compound; symmetry; method; electrons outside the atoms per formula unit
hexagonal Sc3Mo2Si3; P6_3/mcm; DFT (r2SCAN); 0.18
Ca3Pd6Ga2; Im-3m; DFT (r2SCAN); 0.14